compound; symmetry; system; theory; remark; result
LuNi2B2C; I4/mmm; -; r²SCAN; -; electronic DOS at the Fermi energy 0.54 per eV per atom
CuInHfSe2S; Cmcm, orthorhombic; -; r²SCAN; -; max. polar LO freq. 288 cm^-1
La2RhRuO8; P-1, triclinic; -; r²SCAN; -; "distance to the convex hull 91 meV/atom; cohesive energy per atom 5.62 eV/atom; mass density 5.97 g/cm3"
AuCuF6; R-3, rhombohedral; strained +4.5% in shear between [0001] and [11-20]; DFT-LDA; doubtful: it relaxed to a cell whose proportions differ from the given one's by over 8%; "ΔE vs. the undeformed cell 2.575 meV/atom; shear stress 1.535 GPa"
ThFeCH; P42/mmc, tetragonal; j: 0.41, double counting: fixed, bands: r2scan, kelvin: 600; r2SCAN+DMFT at 600 K with J = 0.41 eV and a fixed double counting, paramagnetic; -; "PM-state E_gap (DMFT) 0.0 eV; DMFT mass enhancement 1/Z 1.39; linear specific-heat coefficient γ (DMFT, per f.u.) 6.6 mJ/(mol K²); maximum persistent local moment μ_loc (one Cartesian component, paramagnetic DMFT) 0.30 Bohr magnetons; largest equal-time local moment ⟨m_z²⟩^(1/2) from dynamical mean-field theory (DMFT) 1.63 Bohr magnetons"
zircon-type ZrSiO4(100)/cubic GaSb(110) stack; -; -; r2SCAN+rVV10; -; "W_sep 0.779 J/m²; shortest film–substrate distance 2.00 Å; interface dipole potential -0.198 eV"
Na2AuSb; Cmcm; electrons; HSE06 + spin-orbit coupling; -; "maximum power factor divided by relaxation time at 600 K with a Seebeck coefficient magnitude of at least 100 μV/K 18 ×10¹⁰ W/(m K² s); maximum power factor divided by relaxation time at 900 K with a Seebeck coefficient magnitude of at least 100 μV/K 39 ×10¹⁰ W/(m K² s)"
Rh2MnIn; Fm-3m, cubic; -; r²SCAN; -; bulk elastic modulus 174 GPa
tungstenite (tungsten(IV) sulfide); P63/mmc, hexagonal; N in an interstitial position; DD-RSH-CAM; -; free-to-bound emission linewidth at 300 K (hole capture in charge state -1) 0.18 eV
RbCdClF2; P4mm; -; r²SCAN; -; "minimum cadmium–fluorine bond distance d_min 2.22 Å; minimum cadmium–chlorine bond distance d_min 2.49 Å; minimum rubidium–fluorine bond distance d_min 2.81 Å"
Li4AuI2Cl; P2/m, monoclinic; -; GGA-PBEsol; -; E_f -1.1 eV/atom
BiAsSe (101) surface; Pnma, orthorhombic; top layer Se, then Bi; r2SCAN+rVV10; -; outward shift δz of outer Se atoms with respect to mid-slab 0.15 Å
ordered Mg0.25Cd0.25Hg0.5Te; R3m, rhombohedral; -; HSE; -; volume per atom 35 Å³ per atom
HfZrMnFe; F-43m, cubic; -; r²SCAN; -; "ωp 5.21 eV; square root of the mean-square Fermi velocity 4.18 ×10⁵ m/s; product of electrical resistivity ρ and carrier mean free path λ 8.27 ×10⁻¹⁶ Ω m²; transport spin polarisation 19 %"
PrSF; P4/nmm; at 300 K; r²SCAN; -; "median mean free path of heat-carrying phonons 26 nm; median group velocity of heat-carrying phonons 2.8 km s⁻¹; median phonon scattering time for heat-carrying modes 8.5 ps"
Ag2CdO4; I41/a, tetragonal; Ag vacancy; r2SCAN with HSE06 band edges; -; "number of unpaired electrons (q = +3) 0.00; number of unpaired electrons (q = +2) 1; number of unpaired electrons (q = +1) 0.00; number of unpaired electrons (q = 0) 1; number of unpaired electrons (q = -1) 0.00"
L21 Fe2TiSb; -; -; r²SCAN; -; "maximum local moment m_max 1.72 Bohr magnetons; magnetic polarization J 0.00 T; modulus of the electron spin polarization P(EF) 0.00 %"
Y3Sc2AlN6; P4/mmm, tetragonal; -; HSE12; -; frequency of the lowest Γ-point optical mode (negative values denote imaginary frequencies) -306.1 cm^-1
SrCa2Ga2 (100) surface; I4/mmm, tetragonal; film thickness 12.1 Å; r2SCAN+SOC; -; electronic density of states near the Fermi level (within about 0.2 eV) 0.754 states/eV per atom
Na2CePuTe4; P2/m; -; r2SCAN+rVV10; -; "distance to the convex hull 0.0 meV/atom; cohesive energy per atom 4.01 eV/atom; mass density 5.92 g/cm3"
AlIn3SbTe3; Immm, orthorhombic; -; WC; doubtful: it includes the strain energy of another functional's geometry; alloy formation enthalpy from the I4/mmm parent compounds In4SbTe3 and Al4SbTe3 13.92 meV/atom
Ni5Ga; Cmmm; -; r²SCAN; -; "electric field gradient Vzz at Ga -0.36 ×10²¹ V/m²; asymmetry parameter of the electric field gradient at Ga 0.73; Ga quadrupolar coupling constant CQ (absolute value) 1.49 MHz; highest-frequency Ga NQR line 0.809 MHz"
SrLa2Se4; I-42d, tetragonal; neutral La vacancy, under lanthanum-rich conditions; r2SCAN+rVV10; -; ΔEf 8.4 eV
TmTaO4; P2/c; -; r²SCAN; -; E_f -3.6 eV/atom
Ca8Ag2Bi; C2/m, monoclinic; -; r²SCAN; -; "electric field gradient Vzz at Ag 3.92 ×10²¹ V/m²; asymmetry parameter of the electric field gradient at Ag 0.68; electric field gradient Vzz at Bi 32.0 ×10²¹ V/m²; asymmetry parameter of the electric field gradient at Bi 0.55; Bi quadrupolar coupling constant CQ (absolute value) 326 MHz; highest-frequency Bi NQR line 53.0 MHz"
Ba3Cu; Cmcm, orthorhombic; -; r2SCAN+rVV10; -; asymmetry parameter of the electric field gradient at Cu 0.79
CuNbO3; P21/c, monoclinic; O self-interstitial, in the growth limit that most favours this defect; r2SCAN with HSE06 band edges; further charges may be stable; "energy of formation for net charge 0 with the electron chemical potential at the VBM 1.96 eV; energy of formation for net charge -1 with the electron chemical potential at the VBM 2.70 eV; energy of formation for net charge -2 with the electron chemical potential at the VBM 3.83 eV"
RbN3; R-3m; -; PET-MAD-S 1.6 (machine-learned potential); -; frequency of the lowest Γ-point optical mode (negative values denote imaginary frequencies) 121.3 cm^-1
DyErO2Br2; P4mm, tetragonal; -; r2SCAN+rVV10; -; volume per atom 20 Å³ per atom
lithium magnesium germanate; Pmn21, orthorhombic; -; r²SCAN; -; volume per atom 11 Å³ per atom
SrCuZn6; P4/mmm, tetragonal; -; r²SCAN; -; "ε2^inter(3 eV) 4.0; ε2^inter(5 eV) 3.4"
Pt6CuAl; P4/mmm, tetragonal; -; r²SCAN; -; "ωp 5.98 eV; square root of the mean-square Fermi velocity 4.46 ×10⁵ m/s; product of electrical resistivity ρ and carrier mean free path λ 6.80 ×10⁻¹⁶ Ω m²; minimum plasma frequency 5.88 eV; ωp,max 6.04 eV; resistivity × MFP along the best axis 6.73 ×10⁻¹⁶ Ω m²"